{"formula": "intermetallic Ti2MoPt", "sg": "Fm-3m, No. 225", "xc": "PET-OMat-S (machine-learned potential)", "unit cell volume [Å³]": 248.7, "number of atoms in the cell": 16}
{"formula": "Mg2Si2PAs3", "sg": "P1, No. 1", "xc": "PBEsol", "unit cell volume [Å³]": 181.3, "number of atoms in the cell": 8}
{"formula": "intermetallic ZrTiPd", "sg": "P4/mmm, No. 123", "xc": "r2SCAN", "unit cell volume [Å³]": 108.1, "number of atoms in the cell": 6}
{"formula": "intermetallic VPt2Al4", "sg": "R-3m, No. 166", "xc": "HSE06", "remark": "not the ground state", "unit cell volume (hexagonal axes) [Å³]": 324.8, "number of formula units Z": 3, "volume per atom [Å³]": 15.47}
{"formula": "intermetallic Ti2Nb2MnFe7", "sg": "P3m1, No. 156", "xc": "PET-OMat-S (machine-learned potential)", "unit cell volume (12 atoms) [Å³]": 153.8, "volume per atom [Å³]": 12.81}
{"formula": "intermetallic AgAl2", "sg": "Fm-3m, No. 225", "xc": "r2SCAN", "unit cell volume [Å³]": 221.2, "number of atoms in the cell": 12}
{"formula": "Ta3Ti2CN4", "sg": "P3m1, No. 156", "xc": "PBEsol", "unit cell volume [Å³]": 103.8, "number of atoms in the cell": 10, "volume per atom [Å³]": 10.38}
{"formula": "SrSc2ZrO6 (strontium scandium zirconium oxide)", "sg": "P4/mmm, No. 123", "xc": "MACE-MPA-0 (machine-learned potential)", "unit cell volume (Z = 1) [Å³]": 130.3}
{"formula": "FeOCl-type titanium nitride bromide", "xc": "rev-vdW-DF2", "unit cell volume [Å³]": 110.0, "number of formula units Z": 2, "volume per atom [Å³]": 18.34}
{"formula": "Cs2AuI7 (cesium gold iodide)", "sg": "I4/mmm, No. 139", "xc": "r²SCAN+rVV10", "unit cell volume [Å³]": 918.4, "number of formula units Z": 2}
{"formula": "BaSrAl4S4Se4", "sg": "C222, No. 21", "xc": "r2SCAN", "unit cell volume [Å³]": 742.9, "number of atoms in the cell": 28}
{"formula": "WMo3S6Te2", "sg": "Imm2, No. 44", "xc": "rev-vdW-DF2", "unit cell volume [Å³]": 482.7, "number of formula units Z": 2}
{"formula": "Ba2SrAlO (barium strontium aluminum oxide)", "sg": "P4/mmm, No. 123", "xc": "MACE-MPA-0 (machine-learned potential)", "unit cell volume (Z = 1) [Å³]": 156.8}
{"formula": "ScGaSe2Te", "sg": "Imm2, No. 44", "xc": "r2SCAN", "unit cell volume (Z = 2) [Å³]": 262.7}
{"formula": "GeSiO4", "sg": "P21, No. 4", "xc": "LDA+U", "unit cell volume [Å³]": 150.1, "number of formula units Z": 2}
{"formula": "Ca2PaF11 (calcium protactinium fluoride)", "sg": "Ibam, No. 72", "xc": "r2SCAN", "unit cell volume [Å³]": 966.0, "number of atoms in the cell": 56}
{"formula": "silver gallium diselenide", "sg": "P-4m2, No. 115", "xc": "PBEsol", "unit cell volume (4 atoms) [Å³]": 97.22}
{"formula": "GeSi5", "sg": "I-4m2, No. 119", "xc": "GFN1-xTB (tight binding)", "unit cell volume (12 atoms) [Å³]": 268.2}
{"formula": "Ca4Au4AsP3", "sg": "Imm2, No. 44", "xc": "HSE06", "unit cell volume [Å³]": 511.0, "number of formula units Z": 2}
{"formula": "Ag4TiTe4 (silver titanium telluride)", "sg": "I-42m, No. 121", "xc": "PBEsol", "unit cell volume (Z = 2) [Å³]": 503.5}
{"formula": "MgZnK2F6 (magnesium zinc potassium fluoride)", "sg": "Fm-3m, No. 225", "xc": "r2SCAN", "unit cell volume [Å³]": 517.1, "number of formula units Z": 4}
{"formula": "MnNi3GaSi (manganese nickel gallium silicide)", "sg": "Pmma, No. 51", "xc": "PBE", "unit cell volume (Z = 2) [Å³]": 141.0}
{"formula": "Cs2ZrBr5Cl", "sg": "I4mm, No. 107", "xc": "HSE06", "unit cell volume (Z = 2) [Å³]": 680.6, "volume per atom [Å³]": 37.81}
{"formula": "Ca3CoScO6 (calcium cobalt scandium oxide)", "sg": "R-3c, No. 167", "xc": "r²SCAN+U", "unit cell volume (hexagonal axes, Z = 6) [Å³]": 761.6}
{"formula": "NiTa8C4S8", "sg": "R-3m, No. 166", "xc": "r2SCAN", "unit cell volume (hexagonal axes, 63 atoms) [Å³]": 964.5}
{"formula": "Ag2H2P2O7", "sg": "Fddd, No. 70", "xc": "r2SCAN", "unit cell volume (208 atoms) [Å³]": 2392}
{"formula": "intermetallic AcMgPtZn2", "sg": "Imm2, No. 44", "xc": "r2SCAN", "unit cell volume (Z = 2) [Å³]": 215.6}
{"formula": "ordered InP0.5As0.5", "sg": "P3m1, No. 156", "xc": "MACE-MPA-0 (machine-learned potential)", "unit cell volume [Å³]": 112.3, "number of atoms in the cell": 4}
{"formula": "lithium uranate", "sg": "I4/mmm, No. 139", "xc": "CHGNet 0.3.0 (machine-learned potential)", "unit cell volume (Z = 2) [Å³]": 198.0, "volume per atom [Å³]": 14.14}
{"formula": "Cd3S2Te", "sg": "P3m1, No. 156", "xc": "PBE", "unit cell volume [Å³]": 173.9, "number of formula units Z": 1}
{"formula": "CsRbGeCl6", "sg": "F-43m, No. 216", "xc": "r²SCAN+rVV10", "unit cell volume (36 atoms) [Å³]": 998.6}
{"formula": "ZnGa2SnN4 (zinc gallium tin nitride)", "sg": "I-42m, No. 121", "xc": "PBEsol", "unit cell volume [Å³]": 197.4, "number of formula units Z": 2}